Calculated properties

At the SevenNet-l3i5+D3(BJ) (machine-learned potential) level, MgLaYO4 [Aem2] shows a cell volume V (Z = 4) of 366.1 Å³ and a volume per atom of 13.08 Å³. At the PET-OMAD-S (machine-learned potential) level, monoclinic BiInTe₃ [#11] shows a unit cell volume (10 atoms) of 333.2 Å³. At the AM05 level, cubic Rh₇Al [#225] shows a unit-cell volume of 430.1 Å³, a number of formula units Z of 4 and a volume per atom of 13.44 Å³. At the DFT (r2SCAN) level, monoclinic Na₂ZrSnS₄ [#15] shows a unit cell volume of 705.6 Å³ and a number of formula units Z of 4. At the AM05 level, Cu3Au-type MnPt₃ shows a unit cell volume of 57.72 Å³, a number of formula units Z of 1 and a volume per atom of 14.43 Å³. At the PET-MAD-S 1.6 (machine-learned potential) level, KAg3HfTe4 [P-43m] shows a cell volume of 319.7 Å³ and a number of atoms in the cell of 9. At the PET-OMat-S (machine-learned potential) level, orthorhombic In₃GaPAs₃ [#25] shows a cell volume of 218.9 Å³ and a number of formula units Z of 1. According to DFT (PBEsol), Zr2Rh2GeTe [P-4m2] has a unit cell volume (6 atoms) of 116.7 Å³ and a volume per atom of 19.45 Å³.